Calculated properties

AgLiLu₂O₄ (P2/m, monoclinic); r2SCAN+rVV10; unit-cell volume 221.6 Å³; number of formula units Z 2; volume per atom 13.85 Å³